Simulation summary

r2SCAN+rVV10, from the elastic constants run on monoclinic Sc5S7 (C2/m) finished: compressional wave speed in the polycrystal = 6.99 km/s, polycrystalline shear wave velocity v_s = 3.89 km/s, elastic Debye temperature = 480 K